First-principles data

L12 PtNi3 (Pm-3m); MACE-MPA-0 (machine-learned potential); cell volume (Z = 1) 48.85 Å³